First-principles data

Q: What does r2SCAN meta-GGA give for tetragonal Fe3Rh4In (#123)?
A: The real dielectric function ε_1(633 nm) is 6.5 and the imaginary permittivity ε″ at 633 nm is 28.

Q: What does HSE06+SOC give for the Al0.375Ga0.625Sb/Al0.125Ga0.875Sb heterojunction, (001) orientation, at the in-plane lattice constant of InAs?
A: The conduction band step from Al0.375Ga0.625Sb to Al0.125Ga0.875Sb is -0.224 eV, the valence band step from Al0.125Ga0.875Sb to Al0.375Ga0.625Sb is -0.107 eV, the computed energy gap of Al0.375Ga0.625Sb is 1.06 eV and the computed energy gap of Al0.125Ga0.875Sb is 0.733 eV.

Task: estimate the r2SCAN+rVV10 result for Si0.95Al0.05O0.21N1.18 glass (remark: a learned potential made the glass).
Answer: harmonic c_V at 500 K 0.957 J/(g K) and harmonic c_V at 600 K 1.03 J/(g K)

Task: estimate the r2SCAN meta-GGA result for tetragonal Na2LiOCl (#123).
Answer: valence-band separation E_v1 − E_v2 0.00 eV

Q: What does r2SCAN+U give for V4O3F9 (P1)?
A: The hole mass 15° off [110] is 4.7 m_e, the hole mass 13° off [1−10] is 6.3 m_e and the hole effective mass perpendicular to the ab plane is 29 m_e.

Q: What does r2SCAN meta-GGA give for orthorhombic K2NiVS4 (#70)?
A: The on-site magnetic moment m_Ni is 0.85 μ_B, the on-site magnetic moment m_V is -0.17 μ_B and the on-site magnetic moment m_S is 0.05 μ_B.

Task: estimate the r2SCAN meta-GGA result for orthorhombic ScMg3Pd2 (#26).
Answer: volume-normalized absorption cross section of a small nanosphere in water (400–700 nm) 23 μm²/μm³ and volume-normalized absorption cross section of a small nanosphere in water (700–1350 nm) 4.1 μm²/μm³

Q: What does r2SCAN+rVV10 give for (HPOCl3)(AsF6) (Pnma)?
A: The abs(C_Q) for As is 23.6 MHz, the highest nuclear quadrupole resonance frequency of arsenic is 11.8 MHz, the EFG V_zz (P) is -2.94 ×10²¹ V/m², the EFG asymmetry parameter η at the P site is 0.32, the EFG V_zz (O) is 12.4 ×10²¹ V/m² and the EFG asymmetry parameter η at the O site is 0.64.

Q: What does r2SCAN meta-GGA give for trigonal Fe5Pb (#164)?
A: The frequency of the lowest Γ-point optical mode (negative values denote imaginary frequencies) is 113.9 1/cm.

Q: What does r2SCAN meta-GGA give for tetragonal Mn5FeCo4 (#123)?
A: The closest Mn–Co contact distance is 2.44 Å and the closest Mn–Fe contact distance is 2.54 Å.

Q: What does r2SCAN+rVV10 give for tetragonal CdZnTe2 (#115)?
A: The EFG V_zz (Te) is -4.90 ×10²¹ V/m² and the EFG asymmetry parameter η at the Te site is 0.59.

Q: What does HSE06 hybrid DFT give for tetragonal Sc2Ir3PdSi4 (#115)?
A: The formation energy from the elements is -1.06 eV/atom.

Q: What does HSE06 hybrid DFT give for a random alloy of AgIn0.25Al0.75Te2 (I-42d)?
A: The computed energy band gap is 1.75 eV.

Task: estimate the r2SCAN+SOC result for electrons in Zn5Se4S (P3m1).
Answer: Seebeck coefficient α for a doping density of 1e+18/cm³ at 600 K -335 uV/K, Seebeck coefficient α for a doping density of 1e+19/cm³ at 600 K -150 uV/K and Seebeck coefficient α for a doping density of 1e+20/cm³ at 600 K -53 uV/K

Task: estimate the r2SCAN meta-GGA result for orthorhombic Sm3NiSi2 (#62).
Answer: plasma frequency ω_p 1.33 eV, root mean square (RMS) electron velocity on the Fermi surface 2.00 ×10⁵ m/s, ρ_0λ product 61.1 ×10⁻¹⁶ Ω m², smallest principal plasma frequency 1.02 eV, maximum plasma energy ħω_p 1.70 eV and resistivity × MFP along the best axis 39.3 ×10⁻¹⁶ Ω m²

Q: What does r2SCAN meta-GGA give for monoclinic SrAl2O4 (strontium aluminate) (#14)?
A: The formation energy from the elements is -3.33 eV/atom.
Experiment gives SrAl2O4 (α, P21) a formation enthalpy of -2338.9 kJ/mol (298 K).